Boltzmann equation in r²SCAN+rVV10 gives stannite CdCu2SiTe4 (I-42m) a wave-like tunneling fraction of the lattice thermal conductivity at 300 K from the Boltzmann transport equation with r2SCAN of 1.94 %, a lattice thermal conductivity anisotropy ratio κ_max/κ_min at 300 K (BTE, r2SCAN) of 1.27, a lattice contribution to the thermal conductivity along the least conducting axis at 300 K, calculated by solving the BTE with the r²SCAN functional of 4.26 W m⁻¹ K⁻¹, an average phonon linewidth-to-frequency ratio at 300 K from the Boltzmann transport equation with r2SCAN of 1.56 % and an average κ_lat (r2SCAN+vdW, 300 K) of 5.02 W m⁻¹ K⁻¹.
Boltzmann equation in r²SCAN predicts that Cu2SiO3 (Cmc21) has a wave-like tunneling fraction of the lattice thermal conductivity at 300 K from the Boltzmann transport equation with r2SCAN of 9.65 %, a maximum-to-minimum directional phonon thermal conductivity ratio at 300 K from the r²SCAN functional of 1.7, a smallest principal value of the lattice thermal conductivity tensor at 300 K calculated with the r²SCAN functional of 2.84 W m⁻¹ K⁻¹, a mean relative phonon linewidth at 300 K (r2SCAN) of 2.8 % and a direction-averaged lattice contribution to the thermal conductivity at 300 K from Boltzmann transport theory at the r2SCAN level of 3.68 W m⁻¹ K⁻¹.
Boltzmann equation in r²SCAN gives AcAs (Fm-3m) a wave-like tunneling fraction of the lattice thermal conductivity at 300 K from the Boltzmann transport equation with r2SCAN of 0.31 %, a lattice thermal conductivity anisotropy ratio κ_max/κ_min at 300 K (BTE, r2SCAN) of 1.00, a lattice contribution to the thermal conductivity along the least conducting axis at 300 K, calculated by solving the BTE with the r²SCAN functional of 10.10 W m⁻¹ K⁻¹, an average phonon linewidth-to-frequency ratio at 300 K from the Boltzmann transport equation with r2SCAN of 0.82 % and a mean phonon thermal conductivity at 300 K calculated with the r2SCAN functional of 10.1 W m⁻¹ K⁻¹.
Boltzmann equation in r²SCAN gives AgNa2Sb (Cmcm) a wave-like tunneling fraction of the lattice thermal conductivity at 300 K from the Boltzmann transport equation with r2SCAN of 9.79 %, a lattice thermal conductivity anisotropy ratio κ_max/κ_min at 300 K (BTE, r2SCAN) of 1.62, a lattice contribution to the thermal conductivity along the least conducting axis at 300 K, calculated by solving the BTE with the r²SCAN functional of 1.01 W m⁻¹ K⁻¹, an average phonon linewidth-to-frequency ratio at 300 K from the Boltzmann transport equation with r2SCAN of 4.14 % and a direction-averaged lattice contribution to the thermal conductivity at 300 K from Boltzmann transport theory at the r2SCAN level of 1.25 W m⁻¹ K⁻¹.
Boltzmann equation in r²SCAN gives AgF6Sn (P-1) a wave-like tunneling fraction of the lattice thermal conductivity at 300 K from the Boltzmann transport equation with r2SCAN of 12.00 % and an average phonon linewidth-to-frequency ratio at 300 K from the Boltzmann transport equation with r2SCAN of 5.00 %.
Boltzmann equation in r²SCAN predicts that B2InO6Y (R-3) has a wave-like tunneling fraction of the lattice thermal conductivity at 300 K from the Boltzmann transport equation with r2SCAN of 2.85 %, a lattice thermal conductivity anisotropy ratio κ_max/κ_min at 300 K (BTE, r2SCAN) of 1.18, a lattice contribution to the thermal conductivity along the least conducting axis at 300 K, calculated by solving the BTE with the r²SCAN functional of 9.34 W m⁻¹ K⁻¹, an average phonon linewidth-to-frequency ratio at 300 K from the Boltzmann transport equation with r2SCAN of 1.48 %, a direction-averaged lattice contribution to the thermal conductivity at 300 K from Boltzmann transport theory at the r2SCAN level of 10.46 W m⁻¹ K⁻¹ and a r²SCAN κ_l,avg at T = 300 K and grain size d = 20 nm of 4.18 W m⁻¹ K⁻¹.
Boltzmann equation in r²SCAN+rVV10 gives ordered Cd0.75Zn0.25Se (P-43m) a wave-like tunneling fraction of the lattice thermal conductivity at 300 K from the Boltzmann transport equation with r2SCAN of 2.62 %, a lattice thermal conductivity anisotropy ratio κ_max/κ_min at 300 K (BTE, r2SCAN) of 1.00, a lattice contribution to the thermal conductivity along the least conducting axis at 300 K, calculated by solving the BTE with the r²SCAN functional of 4.99 W m⁻¹ K⁻¹, an average phonon linewidth-to-frequency ratio at 300 K from the Boltzmann transport equation with r2SCAN of 2.53 % and a direction-averaged lattice contribution to the thermal conductivity at 300 K from Boltzmann transport theory at the r2SCAN level of 4.99 W m⁻¹ K⁻¹.
Boltzmann equation in r²SCAN predicts that AgGaO4Zn2 (I-42m) has a wave-like tunneling fraction of the lattice thermal conductivity at 300 K from the Boltzmann transport equation with r2SCAN of 5.65 %, a lattice thermal conductivity anisotropy ratio κ_max/κ_min at 300 K (BTE, r2SCAN) of 1.02, a lattice contribution to the thermal conductivity along the least conducting axis at 300 K, calculated by solving the BTE with the r²SCAN functional of 3.78 W m⁻¹ K⁻¹, a mean relative phonon linewidth at 300 K (r2SCAN) of 2.6 % and a mean phonon thermal conductivity at 300 K calculated with the r2SCAN functional of 3.83 W m⁻¹ K⁻¹.
Boltzmann equation in r²SCAN predicts that As2Be2Mg (P-3m1) has a wave-like tunneling fraction of the lattice thermal conductivity at 300 K from the Boltzmann transport equation with r2SCAN of 1.44 %, a lattice thermal conductivity anisotropy ratio κ_max/κ_min at 300 K (BTE, r2SCAN) of 1.62, a lattice contribution to the thermal conductivity along the least conducting axis at 300 K, calculated by solving the BTE with the r²SCAN functional of 8.27 W m⁻¹ K⁻¹, an average phonon linewidth-to-frequency ratio at 300 K from the Boltzmann transport equation with r2SCAN of 1.23 %, a direction-averaged lattice contribution to the thermal conductivity at 300 K from Boltzmann transport theory at the r2SCAN level of 11.68 W m⁻¹ K⁻¹ and a r²SCAN κ_l,avg at T = 300 K and grain size d = 20 nm of 5.37 W m⁻¹ K⁻¹.
Boltzmann equation in r²SCAN predicts that barium tetragermanate-type BaO9Si4 (P321) has a wave-like tunneling fraction of the lattice thermal conductivity at 300 K from the Boltzmann transport equation with r2SCAN of 10.64 % and an average phonon linewidth-to-frequency ratio at 300 K from the Boltzmann transport equation with r2SCAN of 0.80 %.
Boltzmann equation in r²SCAN gives AsBBa3O3 (P63/mmc) a wave-like tunneling fraction of the lattice thermal conductivity at 300 K from the Boltzmann transport equation with r2SCAN of 7.96 %, a maximum-to-minimum directional phonon thermal conductivity ratio at 300 K from the r²SCAN functional of 1.38 and a mean relative phonon linewidth at 300 K (r2SCAN) of 3.5 %.
Boltzmann equation in r²SCAN predicts that benitoite-type barium zirconium trisilicate has a wave-like tunneling fraction of the lattice thermal conductivity at 300 K from the Boltzmann transport equation with r2SCAN of 15.00 %, a lattice thermal conductivity anisotropy ratio κ_max/κ_min at 300 K (BTE, r2SCAN) of 1.52, a lattice contribution to the thermal conductivity along the least conducting axis at 300 K, calculated by solving the BTE with the r²SCAN functional of 2.25 W m⁻¹ K⁻¹, a mean relative phonon linewidth at 300 K (r2SCAN) of 1.9 % and a direction-averaged lattice contribution to the thermal conductivity at 300 K from Boltzmann transport theory at the r2SCAN level of 2.64 W m⁻¹ K⁻¹.
Boltzmann equation in r²SCAN gives Ce2O6Th (Immm) a wave-like tunneling fraction of the lattice thermal conductivity at 300 K from the Boltzmann transport equation with r2SCAN of 7.44 %, a lattice thermal conductivity anisotropy ratio κ_max/κ_min at 300 K (BTE, r2SCAN) of 1.14, a lattice contribution to the thermal conductivity along the least conducting axis at 300 K, calculated by solving the BTE with the r²SCAN functional of 8.53 W m⁻¹ K⁻¹, an average phonon linewidth-to-frequency ratio at 300 K from the Boltzmann transport equation with r2SCAN of 2.35 % and a mean phonon thermal conductivity at 300 K calculated with the r2SCAN functional of 9.23 W m⁻¹ K⁻¹.
Boltzmann equation in r²SCAN gives BeGe2N4Zn (I-4) a wave-like tunneling fraction of the lattice thermal conductivity at 300 K from the Boltzmann transport equation with r2SCAN of 0.20 %, a lattice thermal conductivity anisotropy ratio κ_max/κ_min at 300 K (BTE, r2SCAN) of 1.22, a lattice contribution to the thermal conductivity along the least conducting axis at 300 K, calculated by solving the BTE with the r²SCAN functional of 47.35 W m⁻¹ K⁻¹, an average phonon linewidth-to-frequency ratio at 300 K from the Boltzmann transport equation with r2SCAN of 0.34 %, a direction-averaged lattice contribution to the thermal conductivity at 300 K from Boltzmann transport theory at the r2SCAN level of 50.80 W m⁻¹ K⁻¹ and a r²SCAN κ_l,avg at T = 300 K and grain size d = 20 nm of 7.4 W m⁻¹ K⁻¹.
Boltzmann equation in r²SCAN gives KNbMo2Si6N12 (R32) a wave-like tunneling fraction of the lattice thermal conductivity at 300 K from the Boltzmann transport equation with r2SCAN of 2.01 %, a maximum-to-minimum directional phonon thermal conductivity ratio at 300 K from the r²SCAN functional of 47.6, a smallest principal value of the lattice thermal conductivity tensor at 300 K calculated with the r²SCAN functional of 1.94 W m⁻¹ K⁻¹, a mean relative phonon linewidth at 300 K (r2SCAN) of 0.3 % and a direction-averaged lattice contribution to the thermal conductivity at 300 K from Boltzmann transport theory at the r2SCAN level of 62.20 W m⁻¹ K⁻¹.
Boltzmann equation in r²SCAN+rVV10 gives BaP2SrZn (Cmc21) a wave-like tunneling fraction of the lattice thermal conductivity at 300 K from the Boltzmann transport equation with r2SCAN of 8.65 %, a lattice thermal conductivity anisotropy ratio κ_max/κ_min at 300 K (BTE, r2SCAN) of 2.17, a lattice contribution to the thermal conductivity along the least conducting axis at 300 K, calculated by solving the BTE with the r²SCAN functional of 1.09 W m⁻¹ K⁻¹, an average phonon linewidth-to-frequency ratio at 300 K from the Boltzmann transport equation with r2SCAN of 2.99 % and a direction-averaged lattice contribution to the thermal conductivity at 300 K from Boltzmann transport theory at the r2SCAN level of 1.64 W m⁻¹ K⁻¹.
Boltzmann equation in r²SCAN gives hexagonal tungsten silicide a wave-like tunneling fraction of the lattice thermal conductivity at 300 K from the Boltzmann transport equation with r2SCAN of 1.54 %, a lattice thermal conductivity anisotropy ratio κ_max/κ_min at 300 K (BTE, r2SCAN) of 1.42, a lattice contribution to the thermal conductivity along the least conducting axis at 300 K, calculated by solving the BTE with the r²SCAN functional of 12.61 W m⁻¹ K⁻¹, an average phonon linewidth-to-frequency ratio at 300 K from the Boltzmann transport equation with r2SCAN of 0.72 % and a mean phonon thermal conductivity at 300 K calculated with the r2SCAN functional of 14.4 W m⁻¹ K⁻¹. Experiment gives WSi2 (I4/mmm) a thermal conductivity of 46 W/(m K) (298 K).
Boltzmann equation in r²SCAN predicts that rock-salt barium polonide has a wave-like tunneling fraction of the lattice thermal conductivity at 300 K from the Boltzmann transport equation with r2SCAN of 1.00 %, a lattice thermal conductivity anisotropy ratio κ_max/κ_min at 300 K (BTE, r2SCAN) of 1.00, a lattice contribution to the thermal conductivity along the least conducting axis at 300 K, calculated by solving the BTE with the r²SCAN functional of 5.60 W m⁻¹ K⁻¹, an average phonon linewidth-to-frequency ratio at 300 K from the Boltzmann transport equation with r2SCAN of 1.10 % and a mean phonon thermal conductivity at 300 K calculated with the r2SCAN functional of 5.6 W m⁻¹ K⁻¹.